r2SCAN+rVV10 run on Cs2Ag2Se3 [C2/c] finished: volume of the unit cell (Z = 4) = 871.6 Å³
LDA run on KLiBi₂O₆ [#155] finished: unit cell volume (hexagonal axes) = 407.5 Å³, number of formula units Z = 3
r2SCAN+D4 run on selenium [#12] finished: volume of the unit cell = 135.2 Å³, number of atoms in the cell = 6, volume per atom = 22.53 Å³
PET-OMAD-S (machine-learned potential) run on Zn2AsH [P4/mmm] finished: volume of the unit cell (Z = 1) = 55.36 Å³
PET-MAD-S 1.6+D3(BJ) (machine-learned potential) run on lanthanum aluminate [#140] finished: unit cell volume = 213.5 Å³, number of atoms in the cell = 20
PET-OMat-S (machine-learned potential) run on Fe₂Sb₃ [#167] finished: unit cell volume (hexagonal axes, 30 atoms) = 579.7 Å³
PBEsol+D3 run on CdI2-type magnesium chloride finished: volume of the unit cell (3 atoms) = 64.67 Å³
r2SCAN+rVV10 run on PbSi4O9 [C2] finished: volume of the conventional unit cell (Z = 2) = 308.8 Å³
r2SCAN+rVV10 run on CsAuGa₂S₄ [#10] finished: conventional cell volume (8 atoms) = 236.6 Å³
MACE-MPA-0 (machine-learned potential) run on In2PSb [P3m1] finished: conventional cell volume (8 atoms) = 248.8 Å³
HSE06+D3 run on MgSnS₂ [#62] finished: unit cell volume (16 atoms) = 360.5 Å³
r2SCAN+D3(BJ)-ATM+SOC run on PtCu₃ [#65] finished: volume of the unit cell (8 atoms) = 99.89 Å³
r2SCAN+rVV10 run on YScSe₂ [#160] finished: unit cell volume (hexagonal axes, 12 atoms) = 264.6 Å³, volume per atom = 22.05 Å³
optB86b-vdW run on NbAu₅ [#65] finished: unit cell volume = 210.9 Å³, number of formula units Z = 2, volume per atom = 17.58 Å³
r2SCAN run on Zn₃InAlN₄ [#186] finished: cell volume (Z = 2) = 220.9 Å³, volume per atom = 12.27 Å³
r2SCAN run on MnNi3Pt4 [I4/mmm] finished: volume of the conventional unit cell = 216.0 Å³, number of formula units Z = 2, volume per atom = 13.50 Å³